{"compound": "Cu4C4N4TeSeS2", "space_group": "Cm", "method": "rev-vdW-DF2", "remark": "doubtful: it includes the strain energy of another functional's geometry", "Cu2C2N2SeS–Cu2C2N2TeS mixing energy (Pm endmembers as reference) [meV atom⁻¹]": 2.129}